Computed values

## Si in Ge(001) at +1.6% strain under Bi at Δμ = −0.05 eV
DFT (r2SCAN) results
surface energy: 0.359 J/m²
clearing potential: -0.756 eV
mean surface stress: -0.219 N/m
distance to a phase boundary: 0.71 eV
segregation energy: 0.0763 eV